Computed values

| crystal | symmetry | method | result |
|---|---|---|---|
| Ag2ICl6 | C2/c | r2SCAN+rVV10 | unit-cell volume (36 atoms) 1002 Å³; volume per atom 27.82 Å³ |
| BaAuPb3 | I4mm | r2SCAN | unit-cell volume (10 atoms) 319.0 Å³; volume per atom 31.90 Å³ |
| Hf2MoPt | P4/mmm | r2SCAN | unit-cell volume (Z = 1) 72.08 Å³; volume per atom 18.02 Å³ |
| Ni6CrW | Pmm2 | PET-OMat-S (machine-learned potential) | unit-cell volume 91.43 Å³; number of formula units Z 1; volume per atom 11.43 Å³ |